Simulation summary

r2SCAN meta-GGA predicts that AgAlGeS4 (No. 82) has a largest shear thickness coupling k2 of 2.0 %, a largest clamped film e31f of 0.24 C/m² and a largest harvesting figure of 0.86 GPa.
r2SCAN meta-GGA predicts that CsXeF7 (P213) has a largest shear thickness coupling k2 of 1.2 %, a largest clamped film e31f of 0.08 C/m² and a largest harvesting figure of 0.11 GPa.